## PbRhIO<sub>6</sub> (P312)
r2SCAN shifted to the HSE06 gap results
n(0): 2.27
ε<sub>∞</sub>: 5.14
real part of the complex refractive index at 589 nm: 2.39
long-wavelength birefringence: 0.165
Δn(589 nm): 0.218
energy at which direct absorption first reaches 1 per micrometre: 3.02 eV

## CrFePt₂ (I4̄m2)
r2SCAN meta-GGA results
ρλ along the worst axis: 16.9 ×10⁻¹⁶ Ω m²
charge-current spin polarization P<sub>j</sub>: 24 %